First-principles data

Compound  Symmetry  Theory  Result
C4 Ta1 Ti3  #221  PET-MAD-S 1.6 (machine-learned potential)  unit cell volume 83.79 Å³; number of formula units Z 1
Cu4 Mo1  #139  PET-OMat-S (machine-learned potential)  unit cell volume 126.4 Å³; number of atoms in the cell 10; volume per atom 12.64 Å³
LiSc2Ni  P4/mmm  r²SCAN  unit cell volume 75.63 Å³; number of atoms in the cell 4; volume per atom 18.91 Å³
Ge1 Sn1 Sr2 Zn2  #187  SCAN+rVV10  unit cell volume 155.3 Å³; number of atoms in the cell 6
Ag3 Cr1 F7  #8  r²SCAN  unit cell volume 296.6 Å³; number of formula units Z 2
Cu2NiSn  Pmmn  r²SCAN  unit cell volume (Z = 2) 107.2 Å³; volume per atom 13.40 Å³
NbRuNiCu  Pmmm  TM  unit cell volume (4 atoms) 52.49 Å³; volume per atom 13.12 Å³
Hf1 Nb1 S8 Zr2  #139  r²SCAN  unit cell volume 474.1 Å³; number of formula units Z 2
tetragonal HfO2  -  r²SCAN  unit cell volume 66.56 Å³; number of atoms in the cell 6
Ga2 Mg1 S1 Se1 Te2  #1  GGA-PBEsol  unit cell volume 191.8 Å³; number of atoms in the cell 7
Ba3Ta4O12  Im-3m  GGA-PBEsol  unit cell volume (Z = 2) 523.3 Å³; volume per atom 13.77 Å³
C3 Ta1 Ti3  #63  HSE  unit cell volume 320.9 Å³; number of atoms in the cell 28